HSE06 gives Cs2IrF6 (P-3m1) a unit cell volume (9 atoms) of 177.3 Å³. GFN1-xTB (tight binding) predicts that orthorhombic AlAs$_{4}$Ga$_{3}$ (Pmm2) has a unit cell volume (8 atoms) of 187.3 Å³. BEEF-vdW predicts that monoclinic S$_{3}$TeW$_{2}$ (P2/m) has a unit cell volume of 256.0 Å³ and a number of formula units Z of 2. HSE06 predicts that orthorhombic Ba$_{2}$CuO$_{3}$ (Immm) has a unit cell volume (Z = 2) of 203.8 Å³. r2SCAN+U gives spinel cobalt dioxide a unit cell volume of 492.0 Å³ and a number of formula units Z of 16. PBE gives tetragonal CdHgSe$_{2}$ (P-4m2) a unit cell volume of 120.9 Å³ and a number of formula units Z of 1. MACE-MPA-0+D3(BJ) (machine-learned potential) gives hexagonal Mo$_{3}$NaSe$_{3}$ (P6$_{3}$/m) a unit cell volume of 280.3 Å³ and a number of atoms in the cell of 14. r2SCAN predicts that Y4ZrCu (P4/mmm) has a unit cell volume (Z = 1) of 164.7 Å³. PBE predicts that rhombohedral CuF$_{4}$Sb (R-3m) has a unit cell volume (hexagonal axes) of 256.0 Å³ and a number of formula units Z of 3. r2SCAN+D3(BJ)-ATM predicts that HfZr4TiN6 (P4mm) has a unit cell volume of 138.7 Å³, a number of formula units Z of 1 and a volume per atom of 11.55 Å³. r2SCAN+rVV10 predicts that hexagonal MnRb$_{6}$Te$_{4}$ (P6$_{3}$mc) has a unit cell volume (Z = 2) of 949.3 Å³. PET-OMat-S (machine-learned potential) predicts that orthorhombic C$_{2}$Cu$_{2}$LuY (Fmmm) has a unit cell volume of 743.4 Å³ and a number of formula units Z of 8. PBEsol gives orthorhombic Br$_{4}$Cs$_{3}$Rb (Cmmm) a unit cell volume of 719.5 Å³ and a number of atoms in the cell of 16. MACE-MPA-0 (machine-learned potential) gives rhombohedral Mg$_{6}$S$_{7}$Zn (R-3m) a unit cell volume (hexagonal axes, 42 atoms) of 738.3 Å³ and a volume per atom of 17.58 Å³. PET-OMAD-S (machine-learned potential) predicts that monoclinic GaIn$_{4}$LuN$_{6}$ (C2/m) has a unit cell volume of 291.5 Å³ and a number of atoms in the cell of 24. PBEsol predicts that orthorhombic La$_{3}$Si$_{7}$ (Cmmm) has a unit cell volume (20 atoms) of 422.5 Å³. r2SCAN predicts that BaCa3Se4 (I4/mmm) has a unit cell volume of 934.3 Å³ and a number of atoms in the cell of 32. r2SCAN predicts that tetragonal Hg$_{4}$MgTe$_{5}$ (I-4m2) has a unit cell volume of 702.8 Å³, a number of atoms in the cell of 20 and a volume per atom of 35.14 Å³. vdW-DF2 predicts that monoclinic AsCoO$_{4}$ (P2/m) has a unit cell volume (6 atoms) of 69.12 Å³. r2SCAN+rVV10 gives orthorhombic AgCrCsTe$_{2}$ (Cccm) a unit cell volume (Z = 4) of 627.0 Å³ and a volume per atom of 31.35 Å³. r2SCAN predicts that RuIrZn (I4mm) has a unit cell volume (Z = 2) of 83.40 Å³. PBEsol predicts that tetragonal ReV$_{3}$ (P4/mmm) has a unit cell volume of 52.93 Å³ and a number of atoms in the cell of 4. B3LYP gives shandite-type Co$_{3}$S$_{2}$Sn$_{2}$ a unit cell volume (hexagonal axes) of 369.4 Å³, a number of formula units Z of 3 and a volume per atom of 17.59 Å³. PBEsol predicts that Ga3NAs2 (I-4m2) has a unit cell volume (12 atoms) of 220.0 Å³. MACE-MPA-0 (machine-learned potential) predicts that tetragonal lead zirconate (P4mm) has a unit cell volume of 75.96 Å³ and a number of atoms in the cell of 5. r2SCAN+rVV10 predicts that tetragonal Al$_{2}$NaRbTe$_{4}$ (P4/nbm) has a unit cell volume of 501.8 Å³ and a number of formula units Z of 2. r2SCAN-L gives tetragonal AlCuPt$_{2}$ (P4/mmm) a unit cell volume (Z = 1) of 56.02 Å³ and a volume per atom of 14.01 Å³. SevenNet-0 (machine-learned potential) predicts that rhombohedral Au$_{3}$F$_{3}$O$_{3}$Te (R3) (remark: doubtful: it relaxed to a cell whose proportions differ from the given one's by over 8%) has a unit cell volume (hexagonal axes) of 573.4 Å³ and a number of atoms in the cell of 30. r2SCAN gives trigonal B$_{14}$CdSbTi$_{8}$ (P-3m1) a unit cell volume of 488.6 Å³ and a number of formula units Z of 2. HSE06+D3(BJ) predicts that Hf3Sn2S5Se5 (P3m1) has a unit cell volume (15 atoms) of 341.2 Å³. r2SCAN gives rhombohedral H$_{5}$Li$_{4}$Na (R-3m) a unit cell volume (hexagonal axes, 30 atoms) of 275.4 Å³. r2SCAN predicts that SrPdF6 (R-3) has a unit cell volume (hexagonal axes, Z = 3) of 364.8 Å³.